Simulation summary

formula, space group, method, result
Y₅PdSb₂, "Pnma, No. 62", r2SCAN+rVV10, site moments (Pd) 0.04 μB
FeRh₄PdGa₂, "P4/mmm, No. 123", r²SCAN, site moments (Fe) 3.41 μB; site moments (Rh) 0.61 μB; site moments (Pd) 0.36 μB
elpasolite Cs₂KEuCl₆, -, r2SCAN+rVV10, site moments (Eu) 6.10 μB; site moments (Cl) -0.03 μB
AuSiF₆, "P-1, No. 2", r2SCAN+rVV10, site moments (Au) 0.63 μB
Ti₃Nb₃Si₂, "R32, No. 155", r²SCAN, site moments (Ti) 0.21 μB
ScZrFeCu, "F-43m, No. 216", r²SCAN, site moments (Sc) -0.27 μB; site moments (Zr) -0.39 μB; site moments (Fe) 1.76 μB; site moments (Cu) -0.06 μB
Eu₂AmMoO₆, "P-1, No. 2", r2SCAN+U, site moments (Eu) 6.45 μB; site moments (Am) 5.12 μB; site moments (Mo) 1.18 μB
Na₄Cd₃PaO₈, "R-3m, No. 166", r²SCAN, site moments (Cd) 0.04 μB